CoAl2Te4 (P-3m1) by r2SCAN+rVV10 -> unit cell volume (7 atoms) 196.9 Å³